First-principles data

Within r2SCAN with HSE06 band edges, a F-for-O substitution in ZnPt₃O₆ (Cmmm) (crystallographic position 4j, x/a = 0, y/b = 0.15, z/c = 0.5) (remark: further charges may be stable) is found to have a number of unpaired spins in charge state +1 of 0.00 and a number of unpaired spins in charge state 0 of 1.

Mn on Cu's site in La2Cu2O2TeS (P4mm) was studied in r2SCAN with HSE06 band edges, where its number of unpaired spins in charge state +1 equals 5, its number of unpaired spins in charge state 0 equals 4 and its number of unpaired spins in charge state -1 equals 3.

V on Al's site in Al4CO4 (Cmc21) (site 4a at 0 0.4 0.08) was studied in r2SCAN with HSE06 band edges, where its number of unpaired spins in charge state +2 equals 0.00, its number of unpaired spins in charge state +1 equals 1, its number of unpaired spins in charge state 0 equals 2 and its number of unpaired spins in charge state -1 equals 3.

A Sc-on-Ba antisite in Ba₂ScO₃F (I4mm) (at (0, 0, 0.28), Wyckoff 2a) was studied in r2SCAN with HSE06 band edges, where its number of unpaired spins in charge state +1 equals 0.00 and its number of unpaired spins in charge state 0 equals 1.

Within r2SCAN with HSE06 band edges, a missing O atom in Mg₂SiO₄ (Cmc2₁) (at (0, 0.29, 0.64), Wyckoff 4a) (remark: further charges may be stable) is found to have a number of unpaired spins in charge state +2 of 0.00, a number of unpaired spins in charge state +1 of 1 and a number of unpaired spins in charge state 0 of 0.00.

Within r2SCAN+rVV10 with HSE06 band edges, Te on S's site in Sr3TeS2 (Immm) is found to have a number of unpaired spins in charge state +1 of 1 and a number of unpaired spins in charge state 0 of 0.00.

Within r2SCAN with HSE06 band edges, an Al-for-Ge substitution in ScGeSbO₆ (P4₂nm) (remark: further charges may be stable) is found to have a number of unpaired spins in charge state 0 of 1 and a number of unpaired spins in charge state -1 of 0.00.

Within r2SCAN with HSE06 band edges, a Li-for-Sr substitution in SrLaInO₄ (Pca2₁) is found to have a number of unpaired spins in charge state 0 of 1 and a number of unpaired spins in charge state -1 of 0.00.